Task: estimate the PBE result for cubic WO3 (tungsten trioxide) in Pm-3m.
Answer: unit cell volume (Z = 1) 56.36 Å³ and volume per atom 14.09 Å³

Task: estimate the r2SCAN result for tetragonal Hf3Sc4N8 in I4/mmm.
Answer: unit cell volume (30 atoms) 363.9 Å³

Task: estimate the HSE06 result for tetragonal Zn4CsAs3 in P4/mmm.
Answer: unit cell volume 189.6 Å³, number of atoms in the cell 8 and volume per atom 23.69 Å³

Task: estimate the r2SCAN result for Ca3Mg3N4 in P2/m.
Answer: unit cell volume (10 atoms) 158.4 Å³

Task: estimate the r2SCAN result for cubic Ti2WZr in Fm-3m.
Answer: unit cell volume (Z = 4) 281.7 Å³

Q: What does r²SCAN+D3(BJ)-ATM give for cubic SiSn in Fm-3m?
A: The unit cell volume is 174.7 Å³ and the number of atoms in the cell is 8.

Q: What does r2SCAN give for Hf3CN in Fddd?
A: The unit cell volume is 1148 Å³ and the number of atoms in the cell is 80.

Q: What does MACE-MPA-0 (machine-learned potential) give for Ca2NiWO6 in I4/m?
A: The unit cell volume is 242.0 Å³, the number of formula units Z is 2 and the volume per atom is 12.10 Å³.

Task: estimate the MS2 result for hexagonal YGe2 in P6/mmm.
Answer: unit cell volume (Z = 1) 63.57 Å³ and volume per atom 21.19 Å³

Task: estimate the LDA result for delafossite AgInO2 in R-3m.
Answer: unit cell volume (hexagonal axes) 169.0 Å³, number of atoms in the cell 12 and volume per atom 14.08 Å³

Task: estimate the r2SCAN result for orthorhombic BaO3 in Aea2.
Answer: unit cell volume (16 atoms) 268.2 Å³ and volume per atom 16.76 Å³

Task: estimate the r²SCAN+rVV10 result for rhombohedral GaCdPS in R3m.
Answer: unit cell volume (hexagonal axes, 12 atoms) 267.0 Å³